Simulation summary

Crystal & Space group & Method & Result \\
\hline
kieserite-type H2CoSeO5 & - & MACE-MPA-0 (machine-learned potential) & cell volume V 401.6 Å³; number of atoms in the cell 36; volume per atom 11.16 Å³ \\
B2 TiCo & Pm-3m & PET-OMat-S (machine-learned potential) & unit cell volume 26.52 Å³; number of formula units Z 1; volume per atom 13.26 Å³ \\
SbTe$_2$ & P$\bar{3}$m1, trigonal & r²SCAN+rVV10 & cell volume V (Z = 1) 95.22 Å³ \\
Sr$_3$LaSb$_3$ & Cc, monoclinic & r²SCAN+rVV10 & conventional cell volume 967.1 Å³; number of formula units Z 4 \\